First-principles data

Ba<sub>2</sub>F<sub>8</sub>W in C2/m, no. 12 / r2SCAN+U (remark: has imaginary modes; without LO-TO splitting) / highest-frequency Γ mode without LO–TO splitting 623 1/cm
Y3In2N5 in Immm / rev-vdW-DF2 (remark: doubtful: it includes the strain energy of another functional's geometry) / formation energy per atom -1.07 eV per atom
Ca<sub>3</sub>Cu<sub>2</sub>Mg<sub>2</sub>Sb<sub>4</sub>(10-12) in P-3m1, no. 164 / DFT-r2SCAN / surface formation energy 0.65 J m⁻²
VNi2Zn in P4/mmm / DFT-r2SCAN / Drude plasma frequency 5.1 eV / rms Fermi velocity √⟨v_F²⟩ 0.45 ×10⁶ m/s / ω<sub>log</sub> 23 meV / root-mean-square phonon energy ħω_2 weighted by electron–phonon coupling 25 meV / product λ⟨ω²⟩ of electron-phonon coupling strength and mean-square phonon energy 180 meV² / energy below which phonons contribute 50% of the EPC constant λ 23 meV
CrF<sub>6</sub>Li<sub>3</sub> in Pna2<sub>1</sub>, no. 33 / r2SCAN+U and HSE06 / C<sub>44</sub> 41.0 GPa / C<sub>55</sub> 28.9 GPa / C<sub>66</sub> 32.4 GPa
BaSrZn2O2Se2 in P3m1 / DFT-r2SCAN / C<sub>11</sub> 103 GPa / C<sub>12</sub> 49.1 GPa / C<sub>13</sub> 36.8 GPa / C<sub>33</sub> 83.9 GPa / C<sub>44</sub> 28.5 GPa / C<sub>14</sub> -2.8 GPa
CaGa<sub>4</sub>O<sub>7</sub> in C2/c, no. 15, electron transport / r2SCAN+SOC / thermopower at 900 K for a doping level of 1e+18 cm⁻³ -510 μV K⁻¹ / thermopower at 900 K for a doping level of 1e+19 cm⁻³ -314 μV K⁻¹ / thermopower at 900 K for a doping level of 1e+20 cm⁻³ -138 μV K⁻¹
La<sub>3</sub>MoN<sub>5</sub> in I4/mcm, no. 140 / DFT-r2SCAN / per-atom electron population of the occupied La(5d) states 1.4 / DOS-weighted average of E − E<sub>VBM</sub> over occupied La 5d states -2.81 eV / per-atom electron population of the occupied La(4f) states 0.2 / DOS-weighted average of E − E<sub>VBM</sub> over occupied La 4f states -1.72 eV / per-atom electron population of the occupied Mo(4d) states 3.8 / DOS-weighted average of E − E<sub>VBM</sub> over occupied Mo 4d states -4.53 eV